## monoclinic BaGdO (space group #11)
DFT (r2SCAN) results
cell volume V (24 atoms): 840.2 Å³

## tetragonal Sr2TiTaSe6 (space group #123)
DFT (PBE) results
cell volume V: 261.0 Å³
number of atoms in the cell: 10

## orthorhombic Ta2Sb2S7 (space group #44)
r2SCAN+rVV10 results
cell volume V: 560.3 Å³
number of formula units Z: 2
volume per atom: 25.47 Å³

## monoclinic Zr2TiPdSi4 (space group #6)
PET-OMat-S (machine-learned potential) results
cell volume V (Z = 1): 130.7 Å³

## Ta3W2Cu (space group P4/mmm)
PET-MAD-S 1.6 (machine-learned potential) results
cell volume V (6 atoms): 97.32 Å³
volume per atom: 16.22 Å³

## tetragonal Ca2Cu3ZnGa4 (space group #115)
DFT (r2SCAN) results
cell volume V (Z = 1): 176.8 Å³
volume per atom: 17.68 Å³

## Ag2Zn3 (space group R-3m)
r2SCAN+D3(BJ) results
cell volume V (hexagonal axes): 223.3 Å³
number of formula units Z: 3

## monoclinic HgPSeS2 (space group #12)
r2SCAN+D3(BJ) results
cell volume V (Z = 4): 474.2 Å³

## rhombohedral Ca4Ag3Bi (space group #166)
DFT (r2SCAN) results
cell volume V (hexagonal axes, Z = 3): 642.4 Å³

## orthorhombic ordered In0.25Ga0.25Al0.5N (space group #40)
DFT (PBE) results
cell volume V (32 atoms): 387.4 Å³

## hexagonal WN (space group #186)
DFT (PBEsol) results
cell volume V (Z = 2): 46.27 Å³

## CuAu-ordered GaAlN2 (space group #115)
DFT (r2SCAN) results
cell volume V: 43.56 Å³
number of formula units Z: 1